Calculated properties

Mo2O2ICl7 (P1) / r2SCAN+rVV10 / first-shell O bond distance (max.) 1.701 Å
Nb2O5 (C2/m), -0.8% strain applied along the [100] axis / DFT-r2SCAN / first-shell O bond distance (max.) 1.907 Å / average Poisson strain 0.038 %
PdO2F (C222_1), (010) biaxial strain, ε = -1.5% / DFT-r2SCAN / first-shell O bond distance (max.) 1.319 Å / strain perpendicular to the (010) plane 0.736 %